Calculated properties

Q: What does r²SCAN+rVV10 give for Pt<sub>3</sub>B<sub>8</sub>S<sub>14</sub> in P-3?
A: The magnetic moment per formula unit is 0.00 μB.

Q: What does r²SCAN+U give for NiAlO(AsO<sub>4</sub>) in C2/c (remark: the magnetic order is undecided)?
A: The magnetic moment per formula unit is 0.00 μB.